Task: estimate the DFT (r2SCAN) result for tetragonal HfSnO4 (space group I-4m2) (at 600 kelvin).
Answer: median vg of heat-carrying phonons along the direction of lowest κ 2.0 km s⁻¹ and median lifetime of heat-carrying phonons along the direction of lowest thermal conductivity 11 ps